Calculated properties

With MACE-MPA-0 (machine-learned potential), we obtain for Ca2NiCu (Amm2) a cell volume V (Z = 2) of 184.5 Å³.